B6 Ba7 Ge1 O18 (R-3), 300 K by r2SCAN meta-GGA => phonon frequency at 50% of cumulative κ_lat (grain size 100 nm) 42 cm^-1, phonon frequency at 90% of cumulative κ_lat (grain size 100 nm) 157 cm^-1
SrSF (Cmce), at 300 K by r2SCAN meta-GGA => phonon frequency at 50% of cumulative κ_lat (grain size 100 nm) 75 cm^-1, phonon frequency at 90% of cumulative κ_lat (grain size 100 nm) 190 cm^-1
silver(II) disulfate (P-1), 300 K by r2SCAN meta-GGA => phonon frequency at 50% of cumulative κ_lat (grain size 100 nm) 45 cm^-1
O9 P2 Te2 (Cc), 300 K by r2SCAN meta-GGA => phonon frequency at 50% of cumulative κ_lat (grain size 100 nm) 53 cm^-1, phonon frequency at 90% of cumulative κ_lat (grain size 100 nm) 182 cm^-1
Al1 N1 O1 Zn1 (Pca21), 600 K by r2SCAN meta-GGA => phonon frequency at 50% of cumulative κ_lat (grain size 100 nm) 156 cm^-1, phonon frequency at 90% of cumulative κ_lat (grain size 100 nm) 350 cm^-1
Pb3O4 (P42/mbc), at 300 K by r2SCAN meta-GGA => phonon frequency at 50% of cumulative κ_lat (grain size 100 nm) 39 cm^-1, phonon frequency at 90% of cumulative κ_lat (grain size 100 nm) 285 cm^-1
Ga1 H1 K1 P1 (P3m1), 600 K by r2SCAN meta-GGA => phonon frequency at 50% of cumulative κ_lat (grain size 100 nm) 73 cm^-1, phonon frequency at 90% of cumulative κ_lat (grain size 100 nm) 139 cm^-1
Ag2 Fe1 Se4 Sn1 (Pmn21), 300 K by r²SCAN+rVV10 => phonon frequency at 50% of cumulative κ_lat (grain size 100 nm) 34 cm^-1, phonon frequency at 90% of cumulative κ_lat (grain size 100 nm) 83 cm^-1
sodium hexatitanate (C2/m), 300 K by r2SCAN meta-GGA => phonon frequency at 50% of cumulative κ_lat (grain size 100 nm) 190 cm^-1, phonon frequency at 90% of cumulative κ_lat (grain size 100 nm) 477 cm^-1
BaGeSi3O9 (P-6c2), at 600 K by r2SCAN meta-GGA => phonon frequency at 50% of cumulative κ_lat (grain size 100 nm) 111 cm^-1, phonon frequency at 90% of cumulative κ_lat (grain size 100 nm) 365 cm^-1
palladium dioxide (R-3m), 300 K by r²SCAN+rVV10 => phonon frequency at 50% of cumulative κ_lat (grain size 100 nm) 162 cm^-1, phonon frequency at 90% of cumulative κ_lat (grain size 100 nm) 302 cm^-1
Ni1 O3 V1 (P-1), 600 K by r²SCAN+U => phonon frequency at 50% of cumulative κ_lat (grain size 100 nm) 110 cm^-1, phonon frequency at 90% of cumulative κ_lat (grain size 100 nm) 282 cm^-1
Be2 Ge1 La2 O7 (P-421m), 300 K by r2SCAN meta-GGA => phonon frequency at 50% of cumulative κ_lat (grain size 100 nm) 72 cm^-1, phonon frequency at 90% of cumulative κ_lat (grain size 100 nm) 225 cm^-1
Ag1 La1 Se3 Sn1 (P21/m), 300 K by r²SCAN+rVV10 => phonon frequency at 50% of cumulative κ_lat (grain size 100 nm) 34 cm^-1, phonon frequency at 90% of cumulative κ_lat (grain size 100 nm) 117 cm^-1
Cu1 O12 P2 Rb2 V2 (P21/c), 300 K by r2SCAN meta-GGA => phonon frequency at 90% of cumulative κ_lat (grain size 100 nm) 377 cm^-1
K2PdF4 (C2/m), at 300 K by r2SCAN meta-GGA => phonon frequency at 50% of cumulative κ_lat (grain size 100 nm) 53 cm^-1, phonon frequency at 90% of cumulative κ_lat (grain size 100 nm) 156 cm^-1